ZrNbC2 (P63/mmc, No. 194) | anisotropic Eliashberg theory in PBEsol | superconducting transition temperature from anisotropic Eliashberg theory 27.5 K
half-Heusler LiZnAs (F-43m) | DFT (r2SCAN) | high-frequency dielectric constant ε_∞ (r2SCAN) 10.35
CsRbVO3 (Amm2, No. 38) | r2SCAN+U | volume per atom 18 Å³/atom
fluorite-type AuGa2, +3% uniaxial strain along [001] | DFT-PBEsol | D_calc 9.868 g cm⁻³ | ⟨d_NN⟩ 2.640 Å | min. Ga–1NN distance 2.640 Å | longest Ga bond length in the first coordination shell 2.640 Å | mean ε_trans -1.233 %
Gd2S3-type Sc2O3 (Pnma) | DFT-PBE | D_calc 4.33 g cm⁻³ | E_hull (compound itself excluded from the hull) 167 meV per atom | cohesive energy of the solid 6.90 eV/atom [measured: Sc2O3 (Ia-3): cohesive energy 7.07 eV per atom (heats of formation); Sc2O3 (cubic, Ia-3): density 3.864 g/cm³ (298 K)]
HfSnTiN3 (I4mm, No. 107) | r2SCAN+SOC | D(E) averaged from about 0.2 eV below to about 0.2 eV above E_F 0.344 states/eV per atom
Ni2F7 (I4/mmm, No. 139) | DFT (r2SCAN) | ΔE_f -1.6 eV/atom
tetragonal TiH2 | LAK (remark: doubtful) | mean Fermi speed 2.496 10⁵ m/s